Calculated properties

Formula; Symmetry; Method; Result
Y₄PS₂; No. 12; r2SCAN meta-GGA; "elastic constant (C44) 44.9 GPa; elastic constant (C55) 48.2 GPa; elastic constant (C66) 40.5 GPa; elastic constant (C15) 0.7 GPa; elastic constant (C25) 4.2 GPa; elastic constant (C35) 4.6 GPa"
BeCuP; No. 216; GGA-PBEsol; electron effective mass 0.43 m_e
GaAlN2; I-42d; r2SCAN meta-GGA; isochoric specific heat at 298 K 0.518 J/(g K)
Ti₄Fe; No. 87; GGA-PBEsol; "density of states within about 0.2 eV of the Fermi level 1.300 states/eV per atom; shear modulus (Hill average) 53.59 GPa; Young's modulus (Hill average) 142.4 GPa; elastic constant C11 211.4 GPa; elastic constant C12 107.9 GPa; elastic constant C13 92.53 GPa"